- Y2ScMg8 in C2/m, No. 12: r²SCAN C11 92.7 GPa, C12 29.3 GPa, C13 3.3 GPa, C22 80.5 GPa, C23 23.9 GPa, C33 96.4 GPa
- Mg2Mn3O7 in P-1, No. 2: r2SCAN+U C11 231 GPa, C12 119 GPa, C13 83.5 GPa, C22 157 GPa, C23 152 GPa, C33 190 GPa
- Ba4Hf3TiO12 in Amm2, No. 38: r²SCAN C11 323 GPa, C12 89.7 GPa, C13 90.2 GPa, C22 289 GPa, C23 86.3 GPa, C33 278 GPa
- LiEu2(CN2)Br3 in Fd-3m, No. 227: r²SCAN C11 73.2 GPa, C12 26.8 GPa, C44 12.6 GPa
- Li4CaB10O16(OH)4 in Pnc2: r²SCAN C44 24.5 GPa, C55 35.7 GPa, C66 72.3 GPa
- PbEr2S4 in Pnma: r²SCAN C11 100 GPa, C12 31.5 GPa, C13 29.7 GPa, C22 125 GPa, C23 41.2 GPa, C33 112 GPa
- Ta2GaSb3 in P-4m2, No. 115: r²SCAN C11 207 GPa, C12 90.8 GPa, C13 65.5 GPa, C33 297 GPa, C44 79.8 GPa, C66 105 GPa
- Sc2HfZnN in P4/mmm, No. 123: r²SCAN C11 262 GPa, C12 48.5 GPa, C13 60.0 GPa, C33 320 GPa, C44 95.0 GPa, C66 90.3 GPa
- InAsSe in Pnma, No. 62: r2SCAN+rVV10 C11 52.8 GPa, C12 14.4 GPa, C13 -0.3 GPa, C22 84.0 GPa, C23 18.0 GPa, C33 33.4 GPa
- Ca5LaMg6 in Immm, No. 71: r²SCAN C44 27.3 GPa, C55 5.1 GPa, C66 27.7 GPa
- Y5PtIn4 in P4/mmm, No. 123: r²SCAN C11 92.3 GPa, C12 53.6 GPa, C13 60.2 GPa, C33 83.5 GPa, C44 45.3 GPa, C66 41.5 GPa
- niobium trisulfide (NbS3) in P2_1/c, No. 14: r2SCAN+rVV10 C46 0.2 GPa
- BiPtTe in P2_13, No. 198: r2SCAN+rVV10 C11 161 GPa, C12 69.4 GPa, C44 34.6 GPa
- Ag2HgSiSeS3 in Cm, No. 8: r²SCAN C44 21.5 GPa, C55 17.0 GPa, C66 10.2 GPa, C15 0.8 GPa, C25 2.0 GPa, C35 1.7 GPa
- ZnAl5S8 in F-43m: r²SCAN C11 123 GPa, C12 78.8 GPa, C44 42.6 GPa
- Sr2MnGaS5 in P1, No. 1: r²SCAN C45 0.0 GPa, C46 2.9 GPa, C56 0.0 GPa